DFT results

Compound, Space group, System, Method, Remark, Lowest stable charge state [e]
A-La2O3, -, N-Si pair (N_O–Si_La), hybrid DFT (HSE06), shallow levels aren't counted, -2
zinc-blende CdTe, F-43m, As-vacancy pair (As_Te–v_Cd), hybrid DFT (HSE06), As_Te–v_Cd can rearrange into a lower defect; shallow levels aren't counted, -2
HfZrO4, Pc, "La-Sr pair (La_Hf–Sr_Hf), an ordered alloy", hybrid DFT (HSE06), shallow levels aren't counted, -3
monoclinic HfO2, P21/c, Si on Hf's site next to Sr on Hf's site, hybrid DFT (HSE06), some electrons of Si_Hf–Sr_Hf(-4) may be the host's own; shallow levels aren't counted, -4
cuprite Cu2O, -, Cl-N pair (Cl_O–N_O), hybrid DFT (HSE06), Cl_O–N_O(-1) has rearranged away from the named sites; Cl_O–N_O can rearrange into a lower defect; shallow levels aren't counted, -1
h-BN, P63/mmc, B-Be pair (B_N–Be_B), hybrid DFT (HSE06), shallow levels aren't counted, -2
bixbyite In2O3, Ia-3, Mg-Ti pair (Mg_In–Ti_In), hybrid DFT (HSE06), shallow levels aren't counted, 0